monoclinic ErFMoO$_4$ (P2$_1$/c, no. 14), Er vacancy (VEr); HSE06 (remark: 4f levels left out); (2+/+) double donor level above the valence band: 0.59 eV; (2+/+) double donor level below the conduction band: 4.65 eV; (+/−) transition level above the valence band: 1.87 eV; (+/−) transition level below the conduction band: 3.37 eV; (−/3−) transition level above the valence band: 2.10 eV; (−/3−) transition level below the conduction band: 3.14 eV
orthorhombic strontium selenite (Pnma, no. 62), (010) surface plane, terminated by O over SrSeO; r2SCAN; γ$_{surf}$: 0.5 J m⁻²
Lu4P3Bi (Pm-3m); LDA; G$_{Hill}$: 62.71 GPa; Hill Young's modulus E$_H$: 153.4 GPa; second-order elastic constant C$_{11}$: 234.4 GPa; second-order elastic constant C$_{12}$: 21.15 GPa; second-order elastic constant C$_{44}$: 43.30 GPa; Poisson's ratio from the Hill-averaged bulk and shear moduli: 0.223
rhombohedral AsPRh$_4$ (R$\bar{3}$m, no. 166); r2SCAN; ε$_2$^inter(3 eV): 8.2; ε$_2$^inter(5 eV): 11
trigonal PtSe$_4$Sn (P$\bar{3}$m1, no. 164), neutral Pt vacancy (VPt), relative to the pure elements, supercell of 48 atoms; HSE06+D3(BJ) (remark: doubtful: it includes the strain energy of another functional's geometry); energy of formation: 3.7 eV
tetragonal F$_8$NaOs (P4/nmm, no. 129); r2SCAN; Néel temperature T$_N$: 8.2 K; T$_{MF}$: 18 K; θ$_{CW}$: -13 K; magnon energy bandwidth: 10 meV; highest magnon speed: 5.8 km/s; smallest spin wave velocity: 1.8 km/s
tetragonal CoMg$_{14}$MnO$_{16}$ (P4/mmm, no. 123), neutral Mn vacancy (VMn), Mn-rich regime; r2SCAN+U; change in total magnetization: 3 Bohr magnetons
triclinic Br$_8$Cu$_2$KOs (P$\bar{1}$, no. 2); r2SCAN+U+rVV10; largest on-site spin moment (sphere-integrated): 1.29 Bohr magnetons
NiSb2O6 (P42/mnm), at 600 K; r2SCAN+U; phonon thermal conductivity: 13 W/m·K; isotope-pure lattice thermal conductivity (LTC): 13 W/m·K; lattice thermal conductivity at a crystallite size of 100 nm: 8.7 W/m·K; phonon thermal diffusivity: 3.9 mm²/s; volumetric heat capacity at constant volume: 3.38 MJ/(m³ K); heat-capacity-weighted anharmonic linewidth-to-frequency ratio in percent: 1.9
tetragonal Au$_4$GaSi$_3$Sr$_2$ (P$\bar{4}$m2, no. 115), (112) surface plane, terminated by AuSi over Sr$_2$Au$_2$GaSi; r2SCAN; electron work function: 3.8 eV
orthorhombic cobalt(III) sulfate (Pbcn, no. 60); r2SCAN+U; density of states effective mass for electrons: 10 m₀; effective density of states for electrons at T = 300 K: 7.9e+20 cm^-3; energy of the next same-spin conduction band above the lowest conduction band: 0.00 eV; effective hole mass: 6.3 m₀; density-of-states mass m$_d$* for holes: 4.6 m₀; effective DOS N$_v$ (T = 300 K): 2.5e+20 cm^-3
CaRuIrP2 (P3221); r2SCAN; cell volume per atom: 18 Å³/atom
cubic Co$_4$CuTa (F$\bar{4}$3m, no. 216); LDA; density of states within about 0.4 eV of the Fermi energy: 1.334 states/eV per atom; spin polarisation near the Fermi level: -42.01 %; maximum atom-resolved spin moment: 0.742 Bohr magnetons
orthorhombic MgN$_2$Ta (Ama2, no. 40); r2SCAN; calculated energy band gap: 0.0 eV
monoclinic C$_3$LiN$_3$O$_3$Sr (C2/c, no. 15), temp. 600 K; r2SCAN; a-axis κ$_{ph}$ within one 100 nm crystallite: 1.4 W/m·K; lattice thermal conductivity along the b axis within a single 100 nm grain: 1.3 W/m·K; c-axis lattice thermal conductivity of a single 100 nm grain: 0.86 W/m·K
tetragonal C$_5$GeSi$_4$ (I$\bar{4}$, no. 82); PBEsol (remark: doubtful); electron effective mass m*: 0.29 m₀